Simulation summary

Crystal, Space group, Theory, Unit cell volume (12 atoms) [Å³]
InGaAlAs3, Cm, GFN1-xTB (tight binding), 282.5